Simulation summary

Q: What does r2SCAN+rVV10 with HSE06 band edges give for As_i in ordered InAs0.5P0.5 (I-42d) (Δμ at the growth limit of lowest defect ΔHf)?
A: The defect formation energy at the valence band maximum (q = +1) is 2.16 eV, the defect formation energy at the valence band maximum (q = 0) is 3.01 eV and the defect formation energy at the valence band maximum (q = -1) is 4.05 eV.

Task: estimate the r2SCAN+rVV10 with HSE06 band edges result for Vac_Te in ordered GeTe0.8S0.2 (Imm2) (4d site at (0, 0.1, 0.13), at the chemical potential limit giving the lowest defect formation energy) (remark: further charges may be stable).
Answer: defect formation energy at the valence band maximum (q = 0) 0.92 eV, defect formation energy at the valence band maximum (q = -1) 0.92 eV and defect formation energy at the valence band maximum (q = -2) 0.92 eV

Task: estimate the r2SCAN+rVV10 with HSE06 band edges result for Co_In in ordered In0.2Al0.8Sb (Imm2) (Δμ at the growth limit of lowest defect ΔHf).
Answer: defect formation energy at the valence band maximum (q = 0) 2.20 eV, defect formation energy at the valence band maximum (q = -1) 2.23 eV, defect formation energy at the valence band maximum (q = -2) 3.58 eV and defect formation energy at the valence band maximum (q = -3) 5.89 eV

Q: What does r2SCAN+rVV10 with HSE06 band edges give for Re_W in tungstenite (WS2) (P6_3/mmc) (Δμ at the growth limit of lowest defect ΔHf)?
A: The defect formation energy at the valence band maximum (q = +1) is 0.12 eV and the defect formation energy at the valence band maximum (q = -1) is 2.62 eV.

Task: estimate the r2SCAN with HSE06 band edges result for F_Se in Cu2CdSnSe3S (Cm) (Wyckoff position 4b at (0.14, 0.25, 0.77), most favourable chemical potential limit for the defect).
Answer: defect formation energy at the valence band maximum (q = +1) 0.68 eV, defect formation energy at the valence band maximum (q = 0) 1.41 eV and defect formation energy at the valence band maximum (q = -1) 2.16 eV

Task: estimate the r2SCAN+rVV10 with HSE06 band edges result for H_i in Cd2ZnSe2S (Cmc2_1) (Δμ at the growth limit of lowest defect ΔHf).
Answer: defect formation energy at the valence band maximum (q = +1) 0.58 eV and defect formation energy at the valence band maximum (q = -1) 3.82 eV

Task: estimate the r2SCAN+rVV10 with HSE06 band edges result for Zn on Cd's site in Cd3ZnTe4 (P-43m) (in the growth that favours it most).
Answer: defect formation energy at the valence band maximum (q = 0) 0.04 eV

Task: estimate the r2SCAN+rVV10 with HSE06 band edges result for Li on Cd's site in CdIn4As4Se (R3m) (in the growth that favours it most).
Answer: defect formation energy at the valence band maximum (q = 0) 0.81 eV and defect formation energy at the valence band maximum (q = -1) 0.86 eV

Task: estimate the r2SCAN with HSE06 band edges result for F_O in Ba2Ga6O11 (Pnnm) (Wyckoff site 8h, x = 0.18, y = 0.55, z = 0.16, growth conditions giving the lowest defect formation energy).
Answer: defect formation energy at the valence band maximum (q = +1) -2.25 eV and defect formation energy at the valence band maximum (q = -1) 6.04 eV

Task: estimate the r2SCAN with HSE06 band edges result for Mg_In in Bi2In4S9 (P-3c1) (Wyckoff 4d, x = 1/3, y = 2/3, z = 0.32, chemical potentials most favourable to this defect) (remark: further charges may be stable).
Answer: defect formation energy at the valence band maximum (q = +1) 0.83 eV and defect formation energy at the valence band maximum (q = -1) 1.08 eV

Q: What does r2SCAN with HSE06 band edges give for Te_O in LaAgOTe (P4/nmm) (Δμ at the growth limit of lowest defect ΔHf) (remark: further charges may be stable)?
A: The defect formation energy at the valence band maximum (q = +1) is 3.82 eV, the defect formation energy at the valence band maximum (q = 0) is 4.01 eV, the defect formation energy at the valence band maximum (q = -1) is 6.08 eV and the defect formation energy at the valence band maximum (q = -2) is 8.01 eV.

Q: What does r2SCAN+rVV10 with HSE06 band edges give for Sb_i in ScSbSe3 (P2_1/m) (Δμ at the growth limit of lowest defect ΔHf) (remark: further charges may be stable)?
A: The defect formation energy at the valence band maximum (q = +3) is 1.16 eV, the defect formation energy at the valence band maximum (q = +1) is 1.52 eV, the defect formation energy at the valence band maximum (q = 0) is 2.16 eV and the defect formation energy at the valence band maximum (q = -1) is 2.78 eV.